DFT results

BaGa(BO3)F2 (P6_3/m, no. 176), K_Ba / the study of a defect (r2SCAN, along one configuration coordinate) / defect luminescence FWHM at room temperature 0.86 eV / Huang-Rhys factor of the defect 18.9